compound & space group & functional & result \\
\hline
Sr$_{2}$NF & R$\bar{3}$m, #166 & DFT-r2SCAN & unit cell volume (hexagonal axes) 226.1 Å³; number of formula units Z 3 \\
GaAlBP3 & Cm & SCAN & unit cell volume 206.8 Å³; number of atoms in the cell 12 \\